* ScZn2 (P6_3/mmc): r2SCAN states at the Fermi level 0.75 per eV per atom
* Ti2Zn5Sn (Pbam): r2SCAN states at the Fermi level 0.41 per eV per atom
* ordered Zr0.2Ti0.8Fe (P4/mmm): r2SCAN states at the Fermi level 0.67 per eV per atom
* YZr2Ir3 (P4/mmm): r2SCAN states at the Fermi level 0.75 per eV per atom
* CaPd6Cu6 (Immm): r2SCAN states at the Fermi level 0.28 per eV per atom
* HfVCr4 (F-43m): r2SCAN states at the Fermi level 0.57 per eV per atom
* Y6MgZn5 (Immm): r2SCAN states at the Fermi level 0.87 per eV per atom
* Nb12NiAl3 (Pmmm): r2SCAN states at the Fermi level 1.21 per eV per atom